First-principles data

* LaPt4Hg [Cmmm]: r2SCAN meta-GGA density 15.74 g/cm^3, ΔE vs. competing phases 137 meV per atom, crystal binding energy relative to isolated atoms 5.24 eV per atom, density of states at the Fermi energy 0.45 per eV per atom
* RhRu3 [Pmm2], in the Ru3Co lattice: DFT-LDA electronic density of states near the Fermi level (within about 0.2 eV) 0.823 states/eV per atom, mean carrier speed at the Fermi energy 5.421 10⁵ m/s
* CrB-type NiZr: r2SCAN meta-GGA DOS at E_F 0.49 per eV per atom
* Pd8GdLa3Cd4 [R-3m]: MACE-MPA-0 (machine-learned potential) G_H 25.01 GPa, VRH-averaged elastic modulus E 66.46 GPa, elastic stiffness coefficient c11 112.7 GPa, elastic stiffness coefficient c12 56.48 GPa, elastic stiffness coefficient c13 44.42 GPa, elastic stiffness coefficient c33 79.59 GPa